Calculations on Tm3InO (Pm-3m) with r2SCAN meta-GGA yield a 300 K resistivity of 8-nm-wide square nanowires from r2SCAN, corrected for spin-orbit interaction where applicable of 45.5 μΩ·cm, an electron Drude lifetime τ_D at room temperature from r2SCAN, with spin–orbit correction if any of 8.5 fs, a phonon-limited resistivity at 77 K from the Ziman formula (r2SCAN, including any spin-orbit correction) of 5.26 μΩ·cm, a ħω_p (r2SCAN, incl. any SOC correction) of 4.26 eV, a phonon-limited temperature coefficient of resistivity α (300 K) of 0.372 % per K and a ρ_max/ρ_min over directions (r2SCAN, SOC-corrected where applicable) of 1.00.

Calculations on YO (R-3m) with r2SCAN meta-GGA yield a 300 K resistivity of 8-nm-wide square nanowires from r2SCAN, corrected for spin-orbit interaction where applicable of 59.9 μΩ·cm, an electron Drude lifetime τ_D at room temperature from r2SCAN, with spin–orbit correction if any of 27.5 fs, an electron-phonon resistivity at 77 K in the Ziman approximation of 6.57 μΩ·cm, a ħω_p (r2SCAN, incl. any SOC correction) of 2.08 eV, a phonon-limited TCR at room temperature (r2SCAN, including any SOC correction) of 0.372 % per K and a ρ_max/ρ_min over directions (r2SCAN, SOC-corrected where applicable) of 12.33.

Calculations on Ti8ON7 (Fm-3m) with r2SCAN meta-GGA yield a 300 K resistivity of 8-nm-wide square nanowires from r2SCAN, corrected for spin-orbit interaction where applicable of 38.9 μΩ·cm, an electron momentum relaxation time at room temperature (Drude model) of 7.14 fs, a phonon-limited resistivity at 77 K from the Ziman formula (r2SCAN, including any spin-orbit correction) of 2.11 μΩ·cm, a r2SCAN plasma frequency of 4.63 eV, a phonon-limited TCR at room temperature (r2SCAN, including any SOC correction) of 0.445 % per K and a ρ_max/ρ_min over directions (r2SCAN, SOC-corrected where applicable) of 1.00.